DFT results

According to r2SCAN+rVV10, SnNaCs (space group P-3m1) has a sliding barrier ΔE_slide of 0.11 meV/Å² and an energy barrier for interlayer sliding at the more resistant gap if two exist of 0.11 meV/Å².

According to DFT-PBEsol, CoTc3 (space group P63/mmc) has an E_form of -0.08 eV atom⁻¹.

At the HSE12s level, SnTl2HgI4(0 1 0) surface (space group C2/m) (7.0 Å film) shows a surface electron affinity of 3.57 eV.

At the hybrid DFT (HSE06) level, Si_Ge–v_O in alpha-quartz GeO2 shows a total magnetisation (charge state 0) of 0 Bohr magnetons.